[Meep, on r²SCAN] Sr-Ni-Ir compound Sr2NiIr2 (space group Immm): dense-line contrast of the mask = 94.6 %, mask's best-focus shift between two pitches = 11.1 nm